Computed values

formula, symmetry, case, theory, result
CsCrVCl6, P312, -, PBEsol+DMFT, largest paramagnetic-state d-shell local moment at long times 3.007 μ_B; largest instantaneous d-shell magnetic moment 3.127 μ_B
MgPt2Ni intermetallic, "I4/mmm, tetragonal", "(1 0 0) surface plane, 3.9 Å film", PBEsol+DMFT, largest paramagnetic-state d-shell local moment at long times 0.297 μ_B; largest instantaneous d-shell magnetic moment 1.044 μ_B; quasiparticle mass renormalization 1.480
NiAgCu6 intermetallic, "Pmm2, orthorhombic", -, PBEsol+DMFT, largest paramagnetic-state d-shell local moment at long times 0.170 μ_B; largest instantaneous d-shell magnetic moment 0.979 μ_B; quasiparticle mass renormalization 1.300
CdCoC2O6, "R-3, rhombohedral", "neutral Cd on the Co site, 40-atom cell", PBEsol+DMFT, largest paramagnetic-state d-shell local moment at long times 2.858 μ_B; largest instantaneous d-shell magnetic moment 2.883 μ_B
Ti2AlN MAX phase, -, -2% uniaxial strain along [1-100], PBEsol+DMFT, largest paramagnetic-state d-shell local moment at long times 0.109 μ_B; largest instantaneous d-shell magnetic moment 1.552 μ_B; quasiparticle mass renormalization 1.160
V2Mn4GeSi, "P4/mmm, tetragonal", P4/mmm order with 33% unlike pairs, PBEsol+DMFT, largest paramagnetic-state d-shell local moment at long times 0.371 μ_B; largest instantaneous d-shell magnetic moment 1.927 μ_B; quasiparticle mass renormalization 1.456
Fe3Al2 intermetallic, "Fdd2, orthorhombic", -1.6% biaxial strain in the (010) plane, PBEsol+DMFT, largest paramagnetic-state d-shell local moment at long times 1.176 μ_B; largest instantaneous d-shell magnetic moment 2.035 μ_B; quasiparticle mass renormalization 2.629
zirconium niobium rhenium sulfide (ZrNb2ReS8), "P3m1, trigonal", "+1.6% biaxial strain in the (0001) plane, other dimensions held", PBEsol+DMFT, largest paramagnetic-state d-shell local moment at long times 0.311 μ_B; largest instantaneous d-shell magnetic moment 1.702 μ_B; quasiparticle mass renormalization 1.173
HfB2, -, "(10-11) film, about 15 Å thick, with Ti for the outermost Hf", PBEsol+DMFT, largest paramagnetic-state d-shell local moment at long times 0.081 μ_B; largest instantaneous d-shell magnetic moment 1.541 μ_B; quasiparticle mass renormalization 1.061
nickel tungsten selenide (NiWSe4), "P2/c, monoclinic", +0.75% uniaxial strain along [100], PBEsol+DMFT, largest paramagnetic-state d-shell local moment at long times 0.195 μ_B; largest instantaneous d-shell magnetic moment 1.085 μ_B; quasiparticle mass renormalization 1.169
Co3Pt5, P4/mmm, -, PBEsol+DMFT, largest paramagnetic-state d-shell local moment at long times 1.320 μ_B; largest instantaneous d-shell magnetic moment 1.810 μ_B; quasiparticle mass renormalization 2.564
hafnium tantalum vanadium carbide (HfTaVC2), "C2, monoclinic", -, PBEsol+DMFT, largest paramagnetic-state d-shell local moment at long times 0.123 μ_B; largest instantaneous d-shell magnetic moment 1.778 μ_B; quasiparticle mass renormalization 1.129
barium nickel oxide (Ba3NiO4), "R-3c, rhombohedral", -2.4% uniaxial strain along [11-20], PBEsol+DMFT, largest paramagnetic-state d-shell local moment at long times 1.879 μ_B; largest instantaneous d-shell magnetic moment 1.925 μ_B
Pt10NiPd, Cm, -, PBEsol+DMFT, largest paramagnetic-state d-shell local moment at long times 0.610 μ_B; largest instantaneous d-shell magnetic moment 1.065 μ_B; quasiparticle mass renormalization 1.174
titanium molybdenum vanadium sulfide (TiMo2VS8), "P3m1, trigonal", "P incorporated on the S sublattice (site 2 of 8), 1 in 24", PBEsol+DMFT, largest paramagnetic-state d-shell local moment at long times 0.529 μ_B; largest instantaneous d-shell magnetic moment 1.832 μ_B
half-Heusler ScPdSb, F-43m, -, PBEsol+DMFT, largest paramagnetic-state d-shell local moment at long times 0.015 μ_B; largest instantaneous d-shell magnetic moment 0.735 μ_B